Calculations on Ba2MnPd3As4 in P-4m2 with r²SCAN yield a mean atoms-in-molecules (AIM) charge on Ba of 1.30 e, a mean atoms-in-molecules (AIM) charge on Mn of 0.82 e, a mean atoms-in-molecules (AIM) charge on Pd of -0.38 e and a mean atoms-in-molecules (AIM) charge on As of -0.57 e.
Calculations on amorphous Ga0.85Si0.15O1.57 with r²SCAN+rVV10 (remark: a learned potential made the glass) yield a Cahill-Pohl minimum thermal conductivity at 300 K of 1.1 W/m-K, a Cahill–Pohl κ_min(T → ∞) of 1.2 W/m-K, a longitudinal wave velocity of 5.57 km s⁻¹ and a shear wave speed of 2.93 km s⁻¹.
Calculations on RhCu2Se2S in No. 12 with r²SCAN yield an average interband dielectric loss factor ε″ over the 800–2500 nm band of 20.
Calculations on BaNb7O9(001) (P4/mmm) on PbF2(111) (Fm-3m) with r²SCAN+rVV10 yield a smallest cross-interface atomic separation of 2.09 Å and an interface dipole Δ of 0.24 eV.
With r²SCAN, we obtain for BeCN2 in I-4m2 a bandgap (r2SCAN, SOC not included) of 4.13 eV.
With r²SCAN, we obtain for Ru2MgSi in No. 225 a modulus of elasticity in shear of 93.7 GPa, a Young's modulus of 245 GPa, a lateral contraction ratio ν of 0.31, a mass density of 8.03 g/cm³, a bulk modulus B of 212 GPa and a universal elastic anisotropy (A_U) of 0.00.
Calculations on W5Ti3 in No. 65 with EAM (force field) yield a lowest ω_opt(Γ) (< 0 if imaginary) of 115.9 cm^-1.
Calculations on PuCs4F7 in No. 12 with r²SCAN yield an energy offset ΔE to the next same-spin valence band of 0.18 eV.
With r²SCAN+U+rVV10, we obtain for Tl3Mn2Cl7 in I4/mmm an effective mass of electrons in the (001) plane of 0.43 m₀.
Calculations on P-3m1 SnSe2(0001) on C2/c LaNbO4(22-1) with r²SCAN+rVV10 with HSE06 band edges yield a VBO (SnSe2 − LaNbO4) of 1.20 eV and a CBO (SnSe2 − LaNbO4) of -2.79 eV.
With r²SCAN, we obtain for GeTe2O6 in No. 14 a formation energy per atom of -1.32 eV per atom.
With r²SCAN, we obtain for PtNi6Sb in No. 225 a modulus of elasticity in shear of 82.8 GPa, a Young's modulus of 218 GPa, a lateral contraction ratio ν of 0.31, a mass density of 11.3 g/cm³, a bulk modulus B of 196 GPa and a universal elastic anisotropy (A_U) of 0.37.
Calculations on Co2TaScSb2 in No. 31 with r²SCAN yield a pressure coefficient of the band gap dE_g/dP of 1.8 meV/GPa, a theoretical dE_g/d ln V of -0.27 eV, a theoretical logarithmic volume derivative of the minimum direct bandgap of -0.58 eV and a bulk modulus B of 146 GPa.
With EAM (force field), we obtain for Ni4CuAg4 in No. 12 a VRH shear modulus G of 30.15 GPa, a VRH Young's modulus of 82.88 GPa, a highest phonon frequency at q = 0 for the cell used in the calculation of 268.3 cm^-1, a mixing energy relative to Ag4Cu5 and Ag4Ni5 in the C2/m structure of 13.11 meV per atom, a Poisson's ratio ν_H in the Hill approximation of 0.374 and a speed of sound (longitudinal, polycrystalline) of 3.990 km s⁻¹.
Calculations on In2ZnTe2Se2 in No. 5 with r²SCAN yield a Kurtz–Perry effective second-harmonic generation coefficient d_KP of 61.8 pm/V, a maximum SHG coefficient d for parallel pump and harmonic polarizations of 104 pm/V and a Miller δ of 0.189 pm/V.
With r²SCAN+rVV10, we obtain for AgCrS2O8 in No. 12 a theoretical band gap of 2.70 eV.
Calculations on TiCr2HfN2 in No. 6 with PBEsol yield a net magnetic moment μ of 0.16 Bohr magnetons per atom.
Calculations on LiMnO4 in Cmcm with r²SCAN yield an average on-site harmonic force constant for lithium of 37 N/m, an average on-site harmonic force constant for manganese of 1128 N/m and an average on-site harmonic force constant for oxygen of 288 N/m.
With r²SCAN, we obtain for Zr2CoNiSi2 in C2/m a θ_D from elastic constants of 548.3 K.
Calculations on the PdY5Te4(100) surface in No. 87 (thickness t = 9.5 Å) with TASK (remark: doubtful) yield a mean density of states in a window of roughly ±0.2 eV centred on E_F of 0.593 states/eV per atom.
Calculations on ZnAu6Hf in No. 12 with r²SCAN yield a resistivity × MFP, worst axis of 27.0 ×10⁻¹⁶ Ω m².
With r²SCAN+rVV10 with HSE06 band edges, we obtain for an antimony-on-tellurium substitution (Sb_Te) in beta-TeO2 (under the most favorable growth conditions for the defect) a defect formation energy at the valence band maximum (q = +1) of 0.20 eV, a defect formation energy at the valence band maximum (q = 0) of 1.30 eV and a defect formation energy at the valence band maximum (q = -1) of 2.48 eV.
Calculations on ScSn3 in Cmcm with r²SCAN yield a nearest-neighbour spacing d(Sn–Sn) of 2.93 Å and a closest Sc–Sn contact distance of 3.10 Å.
Calculations on NiMoGe in No. 74 with SOGGA yield a mean density of states in a window of roughly ±0.2 eV centred on E_F of 0.638 states/eV per atom.